Li3YF6 (R3); a switching path (energies and Berry phases in r2SCAN); intrinsic coercive field 37.8 MV/cm
GaPtZr (No. 190); r²SCAN; density 11.23 g/cc; energy above the lowest-energy combination of other phases -86 meV per atom; cohesive energy per atom 5.82 eV/atom; N(E$_F$) 0.36 per eV per atom
SrRhZn2 (R-3m); r²SCAN; density 6.85 g/cc; cohesive energy per atom 2.93 eV/atom; N(E$_F$) 0.35 per eV per atom
HgTl$_2$Se$_4$ (No. 82); HSE; calculated smallest direct band-gap energy E$_g$,dir 0.57 eV
RbPd2Te2 (I4/mmm); r2SCAN+rVV10; density 6.94 g/cc; energy above the lowest-energy combination of other phases 98 meV per atom; cohesive energy per atom 3.51 eV/atom; N(E$_F$) 0.62 per eV per atom
Ga$_3$AlN$_4$ (No. 215); PET-OMat-S (machine-learned potential); Vickers hardness predicted by an empirical model 16.67 GPa; polycrystalline longitudinal sound velocity 7.781 km/s; transverse acoustic velocity v$_T$ in polycrystalline form 4.569 km/s; θ$_D$^el 668.6 K
LaRhBi (Pnma); GGA-PBE; density 9.98 g/cc; energy above the lowest-energy combination of other phases 21 meV per atom; cohesive energy per atom 4.92 eV/atom; N(E$_F$) 1.022 per eV per atom
MgLiBS$_3$ (No. 182); r²SCAN; density 2.34 g/cc; energy above the lowest-energy combination of other phases 29 meV per atom; cohesive energy per atom 4.20 eV/atom
VW2NbS8 (P3m1), +2.25% biaxial strain in the (0001) plane; PBE+D3(BJ); net spin moment 0.1 μB per atom
lithium iron arsenide (No. 129), kelvin: 600; PBEsol+DMFT at 600 K; magnetic-ion share of the DOS at whichever edge of that gap has the smaller share 0.0 %
CuSc$_3$C$_4$ (No. 71); GGA-PBE; formation energy -0.3 eV/atom
ZnIr$_3$NiY (No. 187); r²SCAN; maximum zone-center phonon frequency without the nonanalytic correction 301 cm-1; frequency of the lowest-lying optical mode 35 cm-1; vibrational frequency of yttrium moving in phase with its own copies 96 cm-1
NaMnH3 (Pm-3m), +0.75% biaxial strain in the (111) plane; GGA-PBE (remark: not the ground state); max. atomic spin moment m$_s$ 3.696 μB
TiS2 (I41/amd); GGA-PBEsol (remark: without LO-TO splitting); ω$_{max}$(Γ) 320 cm-1
BaMg2In2N4 (C2/m); r²SCAN; density 5.70 g/cc; cohesive energy per atom 3.85 eV/atom
VNa$_2$O$_2$N (No. 20); r2SCAN+rVV10; density 2.82 g/cc; energy above the lowest-energy combination of other phases 35 meV per atom; cohesive energy per atom 4.80 eV/atom